DFT results

We ran r²SCAN, quasi-harmonic to first order on tetragonal TaCu3 (space group P4/nmm, tetragonal) and found that its mean Grüneisen parameter at 300 K by r2SCAN is 1.91 and its thermal pressure coefficient at 300 K by r2SCAN is 5.74 MPa/K.